Calculated properties

According to DFT (r2SCAN), LiTaO3 (R-3c) has an E_coh (SOC) of 6.45 eV per atom.
At the r²SCAN+rVV10 level, triclinic C5H14Cl2N2O3Pt (#2) shows an E_coh (SOC) of 3.99 eV per atom.